First-principles data

Calculations on B2CaNNi2 (space group I4/mmm) with a learned potential, harmonic, at constant volume, on a structure that the potential relaxed and DFT didn't yield a lattice specific heat C_v at 298 K (harmonic phonons, ML potential) of 112.2 J/(mol K).
With a learned potential, harmonic, at constant volume, on a structure that the potential relaxed and DFT didn't, we obtain for AsCoLi (space group P4/nmm) a lattice specific heat C_v at 298 K (harmonic phonons, ML potential) of 66.6 J/(mol K).
With a learned potential, harmonic, at constant volume, on a structure that the potential relaxed and DFT didn't, we obtain for AlNaO8Si3 (space group P21) (element: Na) a lattice specific heat C_v at 298 K (harmonic phonons, ML potential) of 202 J/(mol K). Experimentally, AlNaO8Si3 (albite, P-1) has a heat capacity of 203 J/(mol K) (298 K).
With a learned potential, harmonic, at constant volume, on a structure that the potential relaxed and DFT didn't, we obtain for KAg2VO4 (space group I-42m) a lattice specific heat C_v at 298 K (harmonic phonons, ML potential) of 164.0 J/(mol K).
Calculations on YTiNbO6 (space group P21/c) with a learned potential, harmonic, at constant volume, on a structure that the potential relaxed and DFT didn't yield a lattice specific heat C_v at 298 K (harmonic phonons, ML potential) of 167.4 J/(mol K).
Calculations on AsBeNi (space group F-43m) (element: Be) with a learned potential, harmonic, at constant volume, on a structure that the potential relaxed and DFT didn't yield a lattice specific heat C_v at 298 K (harmonic phonons, ML potential) of 66.3 J/(mol K).
Calculations on InIrRuSn3 (space group R3m) with PET-MAD, harmonic, at constant volume, on a structure that the potential relaxed and DFT didn't yield a lattice specific heat C_v at 298 K (harmonic phonons, ML potential) of 145.2 J/(mol K).
With PET-MAD, harmonic, at constant volume, on a structure that the potential relaxed and DFT didn't, we obtain for Cu3YZn2 (space group P6/mmm) (element: Y) a lattice specific heat C_v at 298 K (harmonic phonons, ML potential) of 142.8 J/(mol K).
Calculations on Cs2B4O7 (space group Fdd2) with a learned potential, harmonic, at constant volume, on a structure that the potential relaxed and DFT didn't yield a lattice specific heat C_v at 298 K (harmonic phonons, ML potential) of 182 J/(mol K).
Calculations on Hg3Li5 (space group P63/mcm) with a learned potential, harmonic, at constant volume, on a structure that the potential relaxed and DFT didn't yield a lattice specific heat C_v at 298 K (harmonic phonons, ML potential) of 181.6 J/(mol K).
With a learned potential, harmonic, at constant volume, on a structure that the potential relaxed and DFT didn't, we obtain for BaBr6Ca2 (space group Pbcn) a lattice specific heat C_v at 298 K (harmonic phonons, ML potential) of 217.8 J/(mol K).
Calculations on Nb2O7Sr2 (space group Ima2) with a learned potential, harmonic, at constant volume, on a structure that the potential relaxed and DFT didn't yield a lattice specific heat C_v at 298 K (harmonic phonons, ML potential) of 214 J/(mol K). In the lab, Nb2O7Sr2 (Cmc21) shows a heat capacity of 216.6 J/(mol K) (298.15 K).
With a learned potential, harmonic, at constant volume, on a structure that the potential relaxed and DFT didn't, we obtain for BiHgY (space group P4/nmm) a lattice specific heat C_v at 298 K (harmonic phonons, ML potential) of 73.5 J/(mol K).
With a learned potential, harmonic, at constant volume, on a structure that the potential relaxed and DFT didn't, we obtain for Cl2FTi (space group P42/mmc) a lattice specific heat C_v at 298 K (harmonic phonons, ML potential) of 87.6 J/(mol K).
With a learned potential, harmonic, at constant volume, on a structure that the potential relaxed and DFT didn't, we obtain for Mo3PTe3 (space group P63/m) (element: Te) a lattice specific heat C_v at 298 K (harmonic phonons, ML potential) of 162.4 J/(mol K).
Calculations on Lu3Si5H (space group P-62m) (element: Si) with a learned potential, harmonic, at constant volume, on a structure that the potential relaxed and DFT didn't yield a lattice specific heat C_v at 298 K (harmonic phonons, ML potential) of 186.3 J/(mol K).
Calculations on Au3RbS2 (space group P-3m1) (element: Rb) with a learned potential, harmonic, at constant volume, on a structure that the potential relaxed and DFT didn't yield a lattice specific heat C_v at 298 K (harmonic phonons, ML potential) of 140.4 J/(mol K).
With a learned potential, harmonic, at constant volume, on a structure that the potential relaxed and DFT didn't, we obtain for Ru2ScSi2 (space group I4/mmm) (element: Sc) a lattice specific heat C_v at 298 K (harmonic phonons, ML potential) of 108.0 J/(mol K).
Calculations on H4MgW (space group I41/amd) (element: H) with PET-MAD, harmonic, at constant volume, on a structure that the potential relaxed and DFT didn't yield a lattice specific heat C_v at 298 K (harmonic phonons, ML potential) of 58.8 J/(mol K).
With a learned potential, harmonic, at constant volume, on a structure that the potential relaxed and DFT didn't, we obtain for Br6K3Sc (space group R-3) a lattice specific heat C_v at 298 K (harmonic phonons, ML potential) of 242 J/(mol K).
Calculations on BaMg2P2 (space group P-3m1) (element: Ba) with a learned potential, harmonic, at constant volume, on a structure that the potential relaxed and DFT didn't yield a lattice specific heat C_v at 298 K (harmonic phonons, ML potential) of 113.5 J/(mol K).
Calculations on HPd (space group F-43m) with a learned potential, harmonic, at constant volume, on a structure that the potential relaxed and DFT didn't yield a lattice specific heat C_v at 298 K (harmonic phonons, ML potential) of 29.2 J/(mol K).
With a learned potential, harmonic, at constant volume, on a structure that the potential relaxed and DFT didn't, we obtain for CsI2Br (space group Pnma) a lattice specific heat C_v at 298 K (harmonic phonons, ML potential) of 98.4 J/(mol K).
With a learned potential, harmonic, at constant volume, on a structure that the potential relaxed and DFT didn't, we obtain for Bi2O2S (space group P-3) a lattice specific heat C_v at 298 K (harmonic phonons, ML potential) of 111.0 J/(mol K).
With PET-MAD, harmonic, at constant volume, on a structure that the potential relaxed and DFT didn't, we obtain for Cs2AgTaS4 (space group C2) a lattice specific heat C_v at 298 K (harmonic phonons, ML potential) of 185.6 J/(mol K).
With a learned potential, harmonic, at constant volume, on a structure that the potential relaxed and DFT didn't, we obtain for Be4N4Si (space group Pmm2) a lattice specific heat C_v at 298 K (harmonic phonons, ML potential) of 108.9 J/(mol K).
Calculations on Sc2InAl (space group Fm-3m) with PET-OMat, harmonic, at constant volume, on a structure that the potential relaxed and DFT didn't yield a lattice specific heat C_v at 298 K (harmonic phonons, ML potential) of 93.6 J/(mol K).
Calculations on Ag2BaO4 (space group Fmmm) with a learned potential, harmonic, at constant volume, on a structure that the potential relaxed and DFT didn't yield a lattice specific heat C_v at 298 K (harmonic phonons, ML potential) of 140.0 J/(mol K).
With a learned potential, harmonic, at constant volume, on a structure that the potential relaxed and DFT didn't, we obtain for Ag2O6TaV (space group P21) a lattice specific heat C_v at 298 K (harmonic phonons, ML potential) of 198 J/(mol K).
Calculations on BeF5RbSr (space group P3m1) with a learned potential, harmonic, at constant volume, on a structure that the potential relaxed and DFT didn't yield a lattice specific heat C_v at 298 K (harmonic phonons, ML potential) of 163.2 J/(mol K).
Calculations on BiInTe3 (space group R3m) with a learned potential, harmonic, at constant volume, on a structure that the potential relaxed and DFT didn't yield a lattice specific heat C_v at 298 K (harmonic phonons, ML potential) of 122.5 J/(mol K).
With a learned potential, harmonic, at constant volume, on a structure that the potential relaxed and DFT didn't, we obtain for Na2S4SnSr (space group Fmm2) a lattice specific heat C_v at 298 K (harmonic phonons, ML potential) of 184.8 J/(mol K).